Calculated properties

r²SCAN + SOC run on BaSr2Bi2 (P-3m1) finished: spin-splitting energy ΔE (VB) = 0.00 meV, VB spin-splitting coefficient α = 0.00 eV Å, conduction-band spin splitting = 0.00 meV, spin-splitting coefficient α for conduction electrons = 0.00 eV Å
r²SCAN + SOC run on CaPb2SnBr8 (P2/m) finished: spin-splitting energy ΔE (VB) = 0.00 meV, VB spin-splitting coefficient α = 0.00 eV Å, conduction-band spin splitting = 0.00 meV, spin-splitting coefficient α for conduction electrons = 0.00 eV Å
r²SCAN + SOC run on Ag1 B1 Ge1 O4 (No. 82) finished: spin-splitting energy ΔE (VB) = 69 meV, conduction-band spin splitting = 0.00 meV
r²SCAN + SOC run on Ag3 P1 S3 (No. 15) finished: spin-splitting energy ΔE (VB) = 0.00 meV, VB spin-splitting coefficient α = 0.00 eV Å, conduction-band spin splitting = 0.00 meV, spin-splitting coefficient α for conduction electrons = 0.00 eV Å
r²SCAN + SOC run on O1 Rb1 Tl1 (No. 12) finished: spin-splitting energy ΔE (VB) = 0.00 meV, VB spin-splitting coefficient α = 0.00 eV Å, conduction-band spin splitting = 0.00 meV, spin-splitting coefficient α for conduction electrons = 0.00 eV Å
r²SCAN + SOC run on N6 Si2 Sr5 (No. 15) finished: spin-splitting energy ΔE (VB) = 0.00 meV, VB spin-splitting coefficient α = 0.00 eV Å, conduction-band spin splitting = 0.00 meV, spin-splitting coefficient α for conduction electrons = 0.00 eV Å
r²SCAN + SOC run on C₁₂H₁₄Cl₂O₄ (No. 15) finished: spin-splitting energy ΔE (VB) = 0.00 meV, VB spin-splitting coefficient α = 0.00 eV Å, conduction-band spin splitting = 0.00 meV, spin-splitting coefficient α for conduction electrons = 0.00 eV Å
r²SCAN + SOC run on C₁₂H₁₀ClNO₂Ru (No. 2) finished: spin-splitting energy ΔE (VB) = 0.00 meV, VB spin-splitting coefficient α = 0.00 eV Å, conduction-band spin splitting = 0.00 meV, spin-splitting coefficient α for conduction electrons = 0.00 eV Å
r²SCAN + SOC run on Ca2 Mo1 N4 Zn1 (No. 31) finished: spin-splitting energy ΔE (VB) = 0.00 meV, conduction-band spin splitting = 17 meV
r²SCAN + SOC run on Bi1 Mg1 O5 P1 (No. 14) finished: spin-splitting energy ΔE (VB) = 0.00 meV, VB spin-splitting coefficient α = 0.00 eV Å, conduction-band spin splitting = 0.00 meV, spin-splitting coefficient α for conduction electrons = 0.00 eV Å
r²SCAN + SOC run on La2 Ra1 S5 Zn1 (No. 140) finished: spin-splitting energy ΔE (VB) = 0.00 meV, VB spin-splitting coefficient α = 0.00 eV Å, conduction-band spin splitting = 0.00 meV, spin-splitting coefficient α for conduction electrons = 0.00 eV Å
r²SCAN + SOC run on α-Bi₂Mo₃O₁₂ finished: spin-splitting energy ΔE (VB) = 0.00 meV, VB spin-splitting coefficient α = 0.00 eV Å, conduction-band spin splitting = 0.00 meV, spin-splitting coefficient α for conduction electrons = 0.00 eV Å
r²SCAN + SOC run on Ba2 Cl1 O3 Sc1 (No. 129) finished: spin-splitting energy ΔE (VB) = 0.00 meV, VB spin-splitting coefficient α = 0.00 eV Å, conduction-band spin splitting = 0.00 meV, spin-splitting coefficient α for conduction electrons = 0.00 eV Å
r²SCAN + SOC run on Mg1 Na2 O6 Pb2 (No. 12) finished: spin-splitting energy ΔE (VB) = 0.00 meV, VB spin-splitting coefficient α = 0.00 eV Å, conduction-band spin splitting = 0.00 meV, spin-splitting coefficient α for conduction electrons = 0.00 eV Å
r²SCAN + SOC run on CsKNa2Li12Si4O16 (I4/m) finished: spin-splitting energy ΔE (VB) = 0.00 meV, VB spin-splitting coefficient α = 0.00 eV Å, conduction-band spin splitting = 0.00 meV, spin-splitting coefficient α for conduction electrons = 0.00 eV Å
r²SCAN + SOC run on K1 O3 Se1 Tl1 (No. 164) finished: spin-splitting energy ΔE (VB) = 0.00 meV, VB spin-splitting coefficient α = 0.00 eV Å, conduction-band spin splitting = 0.00 meV, spin-splitting coefficient α for conduction electrons = 0.00 eV Å
r²SCAN + SOC run on B3 H12 Na1 Zn1 (No. 14) finished: spin-splitting energy ΔE (VB) = 0.00 meV, VB spin-splitting coefficient α = 0.00 eV Å, conduction-band spin splitting = 0.00 meV, spin-splitting coefficient α for conduction electrons = 0.00 eV Å
r²SCAN + SOC run on La1 N1 (No. 59) finished: spin-splitting energy ΔE (VB) = 0.00 meV, VB spin-splitting coefficient α = 0.00 eV Å, conduction-band spin splitting = 0.00 meV, spin-splitting coefficient α for conduction electrons = 0.00 eV Å
r²SCAN + SOC run on Ag1 Ba1 Nb1 Se4 (No. 11) finished: spin-splitting energy ΔE (VB) = 0.00 meV, VB spin-splitting coefficient α = 0.00 eV Å, conduction-band spin splitting = 0.00 meV, spin-splitting coefficient α for conduction electrons = 0.00 eV Å
r²SCAN + SOC run on C₁₂H₂₆N₈O₁₀Pt (No. 2) finished: spin-splitting energy ΔE (VB) = 0.00 meV, VB spin-splitting coefficient α = 0.00 eV Å, conduction-band spin splitting = 0.00 meV, spin-splitting coefficient α for conduction electrons = 0.00 eV Å
r²SCAN + SOC run on Ba1 Ga2 Se2 Te2 (No. 66) finished: spin-splitting energy ΔE (VB) = 0.00 meV, VB spin-splitting coefficient α = 0.00 eV Å, conduction-band spin splitting = 0.00 meV, spin-splitting coefficient α for conduction electrons = 0.00 eV Å
r²SCAN + SOC run on NaBaZr2F11 (I41/a) finished: spin-splitting energy ΔE (VB) = 0.00 meV, VB spin-splitting coefficient α = 0.00 eV Å, conduction-band spin splitting = 0.00 meV, spin-splitting coefficient α for conduction electrons = 0.00 eV Å
r²SCAN + SOC run on As1 Ca2 O1 Sb1 Sr2 (No. 107) finished: spin-splitting energy ΔE (VB) = 0.00 meV, conduction-band spin splitting = 0.00 meV
r²SCAN + SOC run on C₁₈H₂₀N₆O₆ (No. 2) finished: spin-splitting energy ΔE (VB) = 0.00 meV, VB spin-splitting coefficient α = 0.00 eV Å, conduction-band spin splitting = 0.00 meV, spin-splitting coefficient α for conduction electrons = 0.00 eV Å